Simulation summary

orthorhombic Tb2Nb3Ge4 in No. 62 by r2SCAN meta-GGA => mean Bader effective charge QB of Tb 1.44 e, mean Bader effective charge QB of Nb 0.77 e, mean Bader effective charge QB of Ge -1.30 e
Fe6Co in C2/m by r2SCAN meta-GGA => mean Bader effective charge QB of Fe 0.04 e, mean Bader effective charge QB of Co -0.26 e
hexagonal ScFe3Ge2 in No. 194 by r2SCAN meta-GGA => mean Bader effective charge QB of Sc 1.56 e, mean Bader effective charge QB of Fe 0.05 e, mean Bader effective charge QB of Ge -0.85 e
tetragonal K4AgF5 in No. 87 by r2SCAN meta-GGA => mean Bader effective charge QB of K 0.87 e, mean Bader effective charge QB of Ag 0.72 e, mean Bader effective charge QB of F -0.84 e
trigonal ZrNb3Co8 in No. 156 by r2SCAN meta-GGA => mean Bader effective charge QB of Zr 1.47 e, mean Bader effective charge QB of Nb 0.87 e, mean Bader effective charge QB of Co -0.51 e
monoclinic NbB5O10 in No. 14 by r2SCAN meta-GGA => mean Bader effective charge QB of Nb 2.87 e, mean Bader effective charge QB of B 2.43 e, mean Bader effective charge QB of O -1.50 e
monoclinic TiPt2Zn3 in No. 12 by r2SCAN meta-GGA => mean Bader effective charge QB of Ti 1.57 e, mean Bader effective charge QB of Pt -1.19 e, mean Bader effective charge QB of Zn 0.27 e
La4W3N10 in I4/mmm by r2SCAN meta-GGA => mean Bader effective charge QB of La 1.97 e, mean Bader effective charge QB of W 2.64 e, mean Bader effective charge QB of N -1.58 e
Sr3Zn2Sb4 in C2/m by r2SCAN+rVV10 => mean Bader effective charge QB of Sr 1.40 e, mean Bader effective charge QB of Zn 0.21 e, mean Bader effective charge QB of Sb -1.16 e
hexagonal Ca2PtZn3 in No. 194 by r2SCAN meta-GGA => mean Bader effective charge QB of Ca 1.32 e, mean Bader effective charge QB of Pt -1.65 e, mean Bader effective charge QB of Zn -0.33 e
orthorhombic C18H10FeN6Ni in No. 58 by r2SCAN+rVV10 => mean Bader effective charge QB of Fe 1.40 e, mean Bader effective charge QB of Ni 0.79 e, mean Bader effective charge QB of C 0.27 e, mean Bader effective charge QB of N -1.39 e
orthorhombic Ta2PtS5 in No. 63 by r2SCAN+rVV10 => mean Bader effective charge QB of Pt -0.28 e, mean Bader effective charge QB of Ta 2.08 e, mean Bader effective charge QB of S -0.78 e
hexagonal Gd2Be2GeSi in No. 187 by r2SCAN meta-GGA => mean Bader effective charge QB of Gd 1.48 e, mean Bader effective charge QB of Be 1.22 e, mean Bader effective charge QB of Ge -2.66 e, mean Bader effective charge QB of Si -2.72 e
rhombohedral Mo3N2 in No. 167 by r2SCAN meta-GGA => mean Bader effective charge QB of Mo 1.01 e, mean Bader effective charge QB of N -1.51 e
Hf2Zr6Fe in P-62m by r2SCAN meta-GGA => mean Bader effective charge QB of Hf -1.07 e, mean Bader effective charge QB of Zr 0.71 e, mean Bader effective charge QB of Fe -2.10 e
monoclinic Sc8C3As2 in No. 12 by r2SCAN meta-GGA => mean Bader effective charge QB of Sc 1.46 e, mean Bader effective charge QB of C -2.47 e, mean Bader effective charge QB of As -2.13 e